Computed values

| Crystal | Space group | Case | measured | Method | Remark | Result |
|---|---|---|---|---|---|---|
| CdCu₂GeTe₂Se₂ | C2, No. 5 | - | - | r²SCAN+rVV10 | - | ΔEf -0.29 eV/atom |
| A-site-ordered perovskite Ru₄Cu₃SrO₁₂ | - | - | - | r2SCAN meta-GGA | - | magnetic moment per atom 0.25 μB/atom |
| NbBO4 | I41/amd | (112) surface, ending in O over O and NbB | - | r2SCAN meta-GGA | - | surface energy γ 0.97 J/m² |
| Cd₂CuRb₃F₉ | C2/m, No. 12 | - | - | r2SCAN meta-GGA | - | hole effective mass along b 1.6 m_e; hole effective mass at 19° from [101̄] 3.9 m_e |
| zinc germanium nitride | I4̄2d, No. 122 | - | - | r2SCAN meta-GGA | - | αa (300 K) 5.3 ×10⁻⁶ K⁻¹; thermal expansion coefficient along the b axis at 300 K 5.3 ×10⁻⁶ K⁻¹; linear thermal expansion coefficient along the c axis at 300 K 2.7 ×10⁻⁶ K⁻¹ |
| Ce3N2Te2 | C2/m | - | - | r2SCAN meta-GGA | - | total ms (with SOC) 1.97 μB per formula unit |
| In₂Co (100) | Fddd, No. 70 | 7.7 Å slab | - | HSE06 hybrid DFT | - | N(E) within ~0.2 eV of EF 0.276 states/eV per atom; highest spin moment of any atom 1.863 μB |
| PdV₆As | Pm3̄, No. 200 | - | - | r2SCAN meta-GGA | - | average net Bader charge per V atom 0.56 e; average net Bader charge per Pd atom -1.83 e; average net Bader charge per As atom -1.52 e |
| Tb₂SiO₄Se | Pbcm, No. 57 | - | - | r2SCAN meta-GGA | - | ΔEf -3.32 eV/atom |
| MoRh₂O₆ | P3̄1m, No. 162 | - | - | r2SCAN meta-GGA | - | ΔEf -1.38 eV/atom |
| NaP | P212121 | C on P's site, site 4a at 0.11 0.56 0.53, in the growth that favours it most | - | r²SCAN with HSE06 band edges | - | formation energy (charge +3, Fermi level at VBM) 2.72 eV; formation energy (charge +2, Fermi level at VBM) 2.31 eV; formation energy (charge +1, Fermi level at VBM) 2.17 eV; formation energy (charge 0, Fermi level at VBM) 2.62 eV; formation energy (charge -1, Fermi level at VBM) 3.52 eV |
| MnLi₂Cl₄ | Imma, No. 74 | - | - | r²SCAN+U | - | magnetic moment per atom 0.00 μB/atom |
| CrSm₆O₁₂ | R3̄, No. 148 | - | - | r2SCAN meta-GGA | 4f moments left out | magnetic moment per atom 0.00 μB/atom |
| Pt₂Co | Pnma, No. 62 | - | - | r2SCAN meta-GGA | - | cohesive energy 5.49 eV/atom; density 17.65 g/cm^3; SOC-corrected formation energy -0.111 eV/atom |
| bismuth oxide | R3, No. 146 | - | Bi2O3 (P21/c): formation enthalpy -573.9 kJ/mol | r2SCAN meta-GGA | - | ΔEf -1.11 eV/atom |
| zinc-blende AlSb(110) grown on cubic PbSe(110) | - | - | - | r²SCAN+rVV10 | - | work of separation 1.10 J/m²; minimum interfacial distance 2.44 angstrom |
| magnesium oxide | P3m1, No. 156 | - | - | r2SCAN meta-GGA | - | conduction-band density-of-states effective mass 0.37 m_e; effective density of states for electrons at T = 300 K 5.6e+18 per cm³; energy offset of the second conduction band from the first 0.92 eV; effective mass of holes 2.9 m_e; hole density-of-states effective mass 4.5 m_e; 300 K effective density of valence-band states NV 2.4e+20 per cm³ |
| BaCoAs₂O₈ | R3̄, No. 148 | - | - | r²SCAN + spin-orbit coupling | - | orbital moment μL of Co for spins parallel to [−0.07 1 −0.05] 0.042 μB; m_orb(Co) for M ∥ [3 2̄ 3̄] 0.017 μB |
| hexagonal MnSb(101̄0) grown on hexagonal SrCuAs(101̄2) | - | - | - | r²SCAN+rVV10 | this method failed a lab check: work of separation | work of separation 0.85 J/m² |
| UPm₆S₁₂ | R3̄, No. 148 | - | - | r²SCAN+rVV10 | 4f levels left out | energy above the hull (EAH) 76 meV per atom; density 5.10 g/cm^3; SOC-corrected formation energy -2.146 eV/atom |
| ScY₃C₂ | C2/m, No. 12 | - | - | r²SCAN+rVV10 | - | modulus of elasticity in shear 34.2 GPa; modulus of elasticity in tension 87.9 GPa; transverse contraction ratio 0.28; density 4.29 g/cm^3; B 65.9 GPa; universal anisotropic index 2.9 |
| HgIrF6 | R-3 | - | - | r²SCAN+D3(BJ) | - | ΔEf -1.64 eV/atom |
| Al₉Ni₂Sr | P6/mmm, No. 191 | - | - | r2SCAN meta-GGA | - | bulk modulus 88 GPa |
| gallium vanadate | Cc, No. 9 | - | - | HSE06 hybrid DFT | - | theoretical smallest direct gap 5.06 eV |